compound & symmetry & theory & result \\
\hline
HfTiIr4Zn2 & P4/mmm, tetragonal & HISS & DOS within ~0.2 eV of EF 0.045 states/eV per atom \\
Sr2FeGaO5 & Cmc2_1, orthorhombic & r²SCAN+U & r.m.s. amplitude of vibration of strontium parallel to the a axis at 298 K 0.069 angstrom; RMS atomic displacement (Sr, b axis, 298 K) 0.086 angstrom; √⟨u_c²⟩ of Sr at 298 K 0.089 angstrom; r.m.s. amplitude of vibration of iron parallel to the a axis at 298 K 0.075 angstrom; RMS atomic displacement (Fe, b axis, 298 K) 0.077 angstrom; √⟨u_c²⟩ of Fe at 298 K 0.083 angstrom \\